Compound & Symmetry & Functional & Remark & Result \\
\hline
RuCuAl2 & No. 225 & PET-OMat-S (machine-learned potential) & - & cell volume V 213.8 Å³; number of atoms in the cell 16 \\
AgCu4ZnO8 & No. 12 & r²SCAN & - & unit cell volume 315.3 Å³; number of atoms in the cell 28; volume per atom 11.26 Å³ \\
GeNbSbO5 & No. 14 & r2SCAN+rVV10 & - & volume of the conventional unit cell (Z = 4) 457.0 Å³; volume per atom 14.28 Å³ \\
KLuP2S6 & No. 2 & r²SCAN & - & conventional cell volume 450.8 Å³; number of atoms in the cell 20 \\
SiGe & No. 156 & GFN1-xTB (tight binding) & - & unit-cell volume 185.4 Å³; number of formula units Z 4 \\
Hf2VN3 & P-3m1 & PET-MAD-S 1.6 (machine-learned potential) & - & unit-cell volume (6 atoms) 64.06 Å³ \\
In4Se5S3 & Cm & LDA & - & unit cell volume 563.8 Å³; number of atoms in the cell 24 \\
Ti5Ru & Cmmm & CHGNet 0.3.0 (machine-learned potential) & doubtful: it relaxed to a cell whose proportions differ from the given one's by over 8% & unit cell volume (12 atoms) 197.1 Å³; volume per atom 16.43 Å³ \\
MgScB4 & Immm & r²SCAN & - & conventional cell volume (12 atoms) 118.2 Å³ \\
Ba2La3Si7 & No. 189 & r²SCAN & - & unit cell volume 312.6 Å³; number of atoms in the cell 12 \\
GaGeSb & P-3m1 & r2SCAN+SOC & - & unit cell volume 162.0 Å³; number of formula units Z 2 \\
Mg2AsN3 & Cmc21 & r²SCAN & - & volume of the unit cell (24 atoms) 287.3 Å³ \\